Calculated properties

Within r²SCAN, Gd4Ru6O19(211) (I23, cubic) (top layer O, then O, Ru (out of RuO), Ru and 3 O and, on the other side, top layer O, then O (out of RuO), GdO3 and RuO) is found to have a mean surface energy of 1.26 J/m² and a mean tensile surface stress averaged over directions of 1.4 N/m.
LiCaCoH6 (F-43m, cubic) (+1% biaxial strain in the (110) plane) was studied in HSE06+BSE, where its refractive index at 589 nm with excitons equals 2.041.
Within r²SCAN, MnGaB (Cmmm, orthorhombic) is found to have a highest phonon frequency of 914 cm-1, a mean phonon frequency of 323 cm-1, a Debye temperature of the mean phonon frequency of 619 K, a widest phonon gap of 134 cm-1, a zero point energy of 60.0 meV/atom and an isochoric specific heat at 298 K of 0.440 J/(g K).
TiRh2Ir (P4/mmm, tetragonal) was studied in r²SCAN, where its plasma frequency equals 6.15 eV, its rms Fermi velocity equals 5.44 ×10⁵ m/s, its resistivity times mean free path equals 7.51 ×10⁻¹⁶ Ω m², its lowest plasma frequency equals 5.91 eV, its highest plasma frequency equals 6.60 eV and its resistivity times mean free path along best axis equals 6.65 ×10⁻¹⁶ Ω m².
Within r2SCAN+U, BaVSi2O7 (Cmcm) is found to have a rms displacement at 298 K (Si, a) of 0.063 Å, a rms displacement at 298 K (Si, b) of 0.073 Å, a rms displacement at 298 K (Si, c) of 0.060 Å, a rms displacement at 298 K (O, a) of 0.092 Å, a rms displacement at 298 K (O, b) of 0.095 Å and a rms displacement at 298 K (O, c) of 0.094 Å.
half-Heusler TiRhSb (F-43m, cubic) (at 600 K) was studied in r²SCAN, where its cubic forces at classical thermal displacements percent of harmonic equals 20, its four phonon percent of heat carrying phonons scattering equals 8 and its tunnelling percent of conductivity equals 1.
TiRu2PtAl2 (Cmmm) was studied in HSE, where its energy of formation equals -1.11 eV per atom.
Within r2SCAN with HSE06 band edges, a vacant strontium site (Va_Sr) in Sr3CaHf4O12 (Pm, monoclinic) (site 1b at 0.5 0.5 0.44) is found to have a transition level above valence band (+2/+1) of 0.30 eV, a transition level below conduction band (+2/+1) of 5.61 eV, a transition level above valence band (-1/-2) of 1.19 eV and a transition level below conduction band (-1/-2) of 4.72 eV.